Computed values

Formula  Symmetry  Functional  Remark  Result
Ca4O4Br3Cl  Cm  r²SCAN+D3(BJ)  -  volume of the conventional unit cell 503.3 Å³; number of formula units Z 2
AlFe2La3O9  Cmmm, #65  PET-OMat-S (machine-learned potential)  -  unit-cell volume 355.8 Å³; number of atoms in the cell 30
Mg2GeO4  Fd-3m  PW91  -  cell volume 581.0 Å³; number of atoms in the cell 56
SnRhS  P2_1/c, #14  r²SCAN+rVV10  -  conventional cell volume (12 atoms) 222.4 Å³
ZnHgSSe  Cm, #8  DFT (PBEsol)  -  unit cell volume (16 atoms) 380.5 Å³
Al4ZrSc  F-43m, #216  r²SCAN+SOC  -  unit cell volume 425.7 Å³; number of atoms in the cell 24
Tl2BrF  I-4m2, #119  rev-vdW-DF2  -  unit-cell volume 234.3 Å³; number of atoms in the cell 8; volume per atom 29.29 Å³
orthorhombic CuGeO3  Pmma, #51  rVV10  not the ground state  volume of the conventional unit cell 123.4 Å³; number of formula units Z 2
Cu8Rh  I4/mmm, #139  r2SCAN meta-GGA  -  unit cell volume (Z = 2) 211.6 Å³
Hg4AsP7  P1, #1  r2SCAN meta-GGA  -  volume of the unit cell 282.8 Å³; number of formula units Z 1; volume per atom 23.56 Å³
Zn2Ca4N2AsP  Pm, #6  HSE06 hybrid DFT  -  cell volume V (10 atoms) 193.7 Å³; volume per atom 19.37 Å³
Al3AuLa  I4mm, #107  r2SCAN meta-GGA  -  cell volume V 208.5 Å³; number of atoms in the cell 10
Rh2Mn3Li2O10  I4_1, #80  r²SCAN+U  -  unit cell volume (Z = 8) 1416 Å³
Mo4NbTi3  P4/mmm, #123  mBEEF  -  volume of the conventional unit cell 125.5 Å³; number of atoms in the cell 8; volume per atom 15.68 Å³
Mg4RbSb3  P4/mmm, #123  r²SCAN+D4  -  cell volume (8 atoms) 247.0 Å³
BaCaPb  P4/nmm  SevenNet-0 (machine-learned potential)  doubtful: it relaxed to a cell whose proportions differ from the given one's by over 8%  cell volume V (Z = 2) 242.3 Å³